Simulation summary

At the Tersoff (force field) level, ordered Si₀.₅Ge₀.₅ (Cm, monoclinic) shows a volume of the conventional unit cell (16 atoms) of 340.4 Å³.
According to r2SCAN meta-GGA, NiPdCu₂ (P4/mmm, tetragonal) has a unit cell volume (Z = 1) of 48.44 Å³.
According to MACE-MPA-0 (machine-learned potential), TaMo₅ (P2/m, monoclinic) has a volume of the conventional unit cell (6 atoms) of 96.45 Å³.
According to r²SCAN0, Pb₃SeTe₂ (Immm, orthorhombic) has a cell volume V (Z = 2) of 391.5 Å³.
According to MACE-MPA-0 (machine-learned potential), RuCoGaAl (P4mm, tetragonal) has a cell volume (4 atoms) of 51.49 Å³.
According to GGA-PBEsol, NbCr2 (I41/amd) has a unit-cell volume (Z = 4) of 162.0 Å³.
At the r2SCAN meta-GGA level, ordered Co₆Hf₀.₅Ti₀.₅Si₄ (P6̄m2, hexagonal) shows a volume of the conventional unit cell of 252.5 Å³ and a number of atoms in the cell of 22.
At the r2SCAN meta-GGA level, ScAl4C4 (P-3m1) shows a unit cell volume of 211.1 Å³ and a number of atoms in the cell of 18.
At the r2SCAN meta-GGA level, KH (P63/mmc) shows a volume of the conventional unit cell of 180.4 Å³ and a number of formula units Z of 4.
At the r²SCAN+rVV10 level, BiCuS₂ (R3̄m, rhombohedral) shows a conventional cell volume (hexagonal axes, 12 atoms) of 320.5 Å³ and a volume per atom of 26.71 Å³.
According to r²SCAN+rVV10, AgCl4F (C2/c) has a cell volume V (24 atoms) of 591.8 Å³ and a volume per atom of 24.66 Å³.
According to r2SCAN meta-GGA, orthorhombic bismuth chromite has a unit cell volume (20 atoms) of 232.4 Å³.
At the r²SCAN+U level, K₂₂CaCu₈O₁₆ (C2, monoclinic) shows a cell volume (94 atoms) of 1902 Å³ and a volume per atom of 20.23 Å³.
At the r2SCAN meta-GGA level, SrGeTeO₆ (P312, trigonal) shows a unit cell volume (9 atoms) of 121.7 Å³.
According to HSE06 hybrid DFT, RbKSrCr2O8 (R3m) has a unit-cell volume (hexagonal axes) of 617.1 Å³, a number of atoms in the cell of 39 and a volume per atom of 15.82 Å³.
According to HSE06 hybrid DFT, CaLa2HfO6 (R-3) has a volume of the unit cell (hexagonal axes) of 441.1 Å³ and a number of formula units Z of 3.
At the r2SCAN meta-GGA level, NiPdSn₂ (P3̄m1, trigonal) shows a unit cell volume of 74.12 Å³ and a number of atoms in the cell of 4.
According to PBE+U, Bi₄MnFe₇O₁₈ (P1, triclinic) has a conventional cell volume of 427.2 Å³ and a number of atoms in the cell of 30.
At the DFT-LDA level, NaCl-type cesium bromide shows a cell volume of 348.1 Å³ and a number of atoms in the cell of 8.
At the r2SCAN meta-GGA level, MgBeAl2Te5 (Cm) shows a conventional cell volume (Z = 2) of 550.6 Å³.
At the r2SCAN meta-GGA level, CsCl-type CuZr shows a volume of the unit cell of 34.46 Å³ and a number of atoms in the cell of 2.
At the r²SCAN+rVV10 level, Bi₆Cu₃S₁₀I (Pnma, orthorhombic) shows a cell volume V of 1892 Å³, a number of atoms in the cell of 80 and a volume per atom of 23.65 Å³.
At the GGA-PBEsol level, Mg₃BN₃ (magnesium boron nitride) (P4/mmm, tetragonal) shows a conventional cell volume of 74.51 Å³ and a number of atoms in the cell of 7.
At the GGA-PBE level, Hf₃Zr₄Sn (Pmm2, orthorhombic) shows a unit cell volume (8 atoms) of 182.5 Å³.